Calculated properties

Experiment gives CdAs2 (I4122) a density of 5.64 g/cm³ (tetragonal).
Task: estimate the r²SCAN+rVV10 result for CdAs2 (No. 98).
Answer: shear modulus G 21.9 GPa, Young's modulus 57.0 GPa, Poisson ratio 0.30, density 5.83 g/cm^3, bulk modulus under hydrostatic loading 46.7 GPa and universal elastic anisotropy (AU) 3.1

Q: What does r2SCAN give for CoRu3Ga4 (P4/mmm)?
A: The shear modulus G is 98.3 GPa, the Young's modulus is 255 GPa, the Poisson ratio is 0.30, the density is 10.2 g/cm^3, the bulk modulus under hydrostatic loading is 207 GPa and the universal elastic anisotropy (AU) is 0.31.

Task: estimate the r2SCAN result for Ag7MnTiV7O8F32 (No. 1).
Answer: shear modulus G 12 GPa and Young's modulus 32 GPa

Task: estimate the r2SCAN result for CaFeCoGe2 (No. 119).
Answer: shear modulus G 57.4 GPa, Young's modulus 140 GPa, Poisson ratio 0.22, density 5.94 g/cm^3, bulk modulus under hydrostatic loading 84.0 GPa and universal elastic anisotropy (AU) 0.09

Q: What does r²SCAN+D4 give for Sb2As2Se3 (No. 166)?
A: The shear modulus G is 24 GPa and the Young's modulus is 58 GPa.

Task: estimate the r2SCAN result for Pd2Pt2P (No. 37).
Answer: shear modulus G 35.0 GPa, Young's modulus 99.0 GPa, Poisson ratio 0.41, density 14.2 g/cm^3, bulk modulus under hydrostatic loading 193 GPa and universal elastic anisotropy (AU) 1.0

Q: What does r2SCAN give for Zr2V3Ir (P63/mmc)?
A: The shear modulus G is 64.6 GPa, the Young's modulus is 174 GPa, the Poisson ratio is 0.34, the density is 8.85 g/cm^3, the bulk modulus under hydrostatic loading is 185 GPa and the universal elastic anisotropy (AU) is 0.12.

Q: What does LDA give for LaPdIn2 (Cmcm)?
A: The shear modulus G is 28 GPa and the Young's modulus is 77 GPa.